{"formula": "Ca4SiP4", "sg": "P-43n", "xc": "r²SCAN+rVV10", "total spin moment per formula unit [μB]": 0.00}
{"formula": "SrCoSb2S5", "sg": "P-1", "xc": "DFT-r2SCAN", "total spin moment per formula unit [μB]": 0.00}
{"formula": "Li2CrSiO5", "sg": "Pmn21", "xc": "PBE+U", "remark": "another spin order may be lower", "total spin moment per formula unit [μB]": 2.00}
{"formula": "ZrHCl", "sg": "R-3m", "xc": "DFT-PBE", "total spin moment per formula unit [μB]": 0.00}
{"formula": "Ni5Ag3", "sg": "Fmmm", "xc": "TM", "remark": "another spin order may be lower", "total spin moment per formula unit [μB]": 2.55}
{"formula": "Bi2GeS4", "sg": "R-3m", "xc": "r²SCAN+D4", "total spin moment per formula unit [μB]": 0.00}
{"formula": "CaInF3", "sg": "R-3c", "xc": "DFT-r2SCAN", "total spin moment per formula unit [μB]": 0.00}
{"formula": "AgCuGeSe3", "sg": "Cc", "xc": "DFT-HSE06", "total spin moment per formula unit [μB]": 0.00}
{"formula": "β-Mg3Sb2", "xc": "r²SCAN+rVV10", "total spin moment per formula unit [μB]": 0.00}
{"formula": "Ac2TeSe", "sg": "I41/amd", "xc": "r²SCAN+rVV10", "total spin moment per formula unit [μB]": 0.00}
{"formula": "Ga6SbIO14F2", "sg": "P1", "xc": "optB86b-vdW", "total spin moment per formula unit [μB]": 0.00}
{"formula": "MnCo3", "sg": "Pm-3m", "xc": "DFT-r2SCAN", "total spin moment per formula unit [μB]": 8.99}